Y3NiB7 (Cmcm, No. 63); r2SCAN meta-GGA; cell volume per atom 11.5 Å^3/atom
dibarium magnesium disilicate (Ba2MgSi2O7) (C2/c, No. 15); r²SCAN with HSE06 band edges (remark: only lower bounds); p-type doping limit above the VBM 1.33 eV